Computed values

Task: estimate the r2SCAN meta-GGA result for Ba3Au4Ga4 (Immm).
Answer: E_hull 39 meV per atom, cohesive energy (E_coh) 3.49 eV/atom, density of states at the Fermi energy 0.62 per eV per atom, unrenormalised electronic heat capacity coefficient 16.2 mJ/(mol K²), mass density 8.64 g/cm³ and formation energy with SOC -0.669 eV/atom

Task: estimate the r2SCAN meta-GGA result for the Sc-In compound Sc4In (I4/mmm).
Answer: E_hull 97 meV per atom, cohesive energy (E_coh) 3.91 eV/atom, density of states at the Fermi energy 0.56 per eV per atom, unrenormalised electronic heat capacity coefficient 6.55 mJ/(mol K²) and mass density 4.03 g/cm³

Task: estimate the r2SCAN meta-GGA result for the manganese scandium hafnium sulfide MnSc2HfS6 (R3).
Answer: vibrational entropy S_vib at T = 50 K 24 J/(mol K), vibrational entropy S_vib at T = 100 K 86 J/(mol K), vibrational entropy S_vib at T = 200 K 205 J/(mol K), vibrational entropy S_vib at T = 298 K 291 J/(mol K), vibrational entropy S_vib at T = 600 K 457 J/(mol K) and vibrational entropy S_vib at T = 1000 K 582 J/(mol K)

Task: estimate the r2SCAN meta-GGA result for the Y-Au-Al compound YAuAl (Pnma).
Answer: vibrational entropy S_vib at T = 50 K 14.1 J/(mol K), vibrational entropy S_vib at T = 100 K 41.4 J/(mol K), vibrational entropy S_vib at T = 200 K 82.5 J/(mol K), vibrational entropy S_vib at T = 298 K 109.8 J/(mol K), vibrational entropy S_vib at T = 600 K 160.5 J/(mol K) and vibrational entropy S_vib at T = 1000 K 198.6 J/(mol K)

Task: estimate the r2SCAN+U result for KMn2Ti2O7 (Imm2).
Answer: E_hull 67 meV per atom, density of states at the Fermi energy 0.08 per eV per atom, unrenormalised electronic heat capacity coefficient 2.3 mJ/(mol K²) and mass density 3.91 g/cm³

Q: What does r2SCAN meta-GGA give for SiSeS (I212121)?
A: The coefficient of linear expansion at room temperature averaged over the three principal axes is 9.718 10⁻⁶/K, the Grüneisen parameter at room temperature is 0.521, the isobaric heat capacity at room temperature is 63.99 J/(mol K) and the S_298.15 is 82.29 J/(mol K).

Task: estimate the PBEsol+DMFT result for TiSeTe (P63mc).
Answer: Sommerfeld parameter γ 4.200 mJ/(mol K²)

Task: estimate the r2SCAN meta-GGA result for BaIrAsF (P4/nmm).
Answer: E_hull 0.0 meV per atom, cohesive energy (E_coh) 5.27 eV/atom, density of states at the Fermi energy 0.33 per eV per atom, unrenormalised electronic heat capacity coefficient 3.08 mJ/(mol K²), mass density 8.64 g/cm³ and formation energy with SOC -2.030 eV/atom

Q: What does PET-OMAD-S (machine-learned potential) give for Cu3Au-type HfIr3?
A: The coefficient of linear expansion at room temperature averaged over the three principal axes is 7.348 10⁻⁶/K, the Grüneisen parameter at room temperature is 2.274, the isobaric heat capacity at room temperature is 97.56 J/(mol K) and the S_298.15 is 146.60 J/(mol K).

Task: estimate the r2SCAN+rVV10 result for the calcium tin antimonide CaSnSb (P4/nmm).
Answer: E_hull 44 meV per atom, cohesive energy (E_coh) 3.51 eV/atom, density of states at the Fermi energy 0.27 per eV per atom, unrenormalised electronic heat capacity coefficient 1.95 mJ/(mol K²), mass density 5.06 g/cm³ and formation energy with SOC -0.685 eV/atom

Q: What does r2SCAN meta-GGA give for Ca2(C2O4)Cl2·2H2O (C2/m)?
A: The constant-volume heat capacity at 50 K is 40 J/(mol K), the constant-volume heat capacity at 100 K is 118 J/(mol K), the constant-volume heat capacity at 200 K is 200 J/(mol K), the constant-volume heat capacity at 298 K is 245 J/(mol K), the constant-volume heat capacity at 600 K is 309 J/(mol K) and the constant-volume heat capacity at 1000 K is 346 J/(mol K).

Task: estimate the r2SCAN meta-GGA result for the lutetium scandium cobalt silicide LuScCoSi2 (C2/m).
Answer: E_hull 16 meV per atom, cohesive energy (E_coh) 5.28 eV/atom, density of states at the Fermi energy 0.45 per eV per atom, unrenormalised electronic heat capacity coefficient 5.35 mJ/(mol K²) and mass density 6.66 g/cm³

Task: estimate the r2SCAN meta-GGA result for the silver magnesium titanium sulfide Ag2MgTiS4 (I-4).
Answer: vibrational entropy S_vib at T = 50 K 51.2 J/(mol K), vibrational entropy S_vib at T = 100 K 112.0 J/(mol K), vibrational entropy S_vib at T = 200 K 208.0 J/(mol K), vibrational entropy S_vib at T = 298 K 276.8 J/(mol K), vibrational entropy S_vib at T = 600 K 408.8 J/(mol K) and vibrational entropy S_vib at T = 1000 K 508.8 J/(mol K)

Task: estimate the r2SCAN meta-GGA result for the calcium iridium germanide CaIr2Ge4 (Pnma).
Answer: E_hull 17 meV per atom, cohesive energy (E_coh) 5.06 eV/atom, density of states at the Fermi energy 0.28 per eV per atom, unrenormalised electronic heat capacity coefficient 4.55 mJ/(mol K²), mass density 9.86 g/cm³ and formation energy with SOC -0.501 eV/atom

Task: estimate the r2SCAN, harmonic, at constant volume result for the lutetium copper selenide LuCuSe2 (P3m1).
Answer: lattice specific heat at 298 K in the harmonic approximation (r2SCAN) 96.0 J/(mol K)

Q: What does PBEsol+DMFT give for Ni4TeS3 (Pm) (-0.75% uniaxial strain parallel to [100])?
A: The Sommerfeld parameter γ is 17.712 mJ/(mol K²).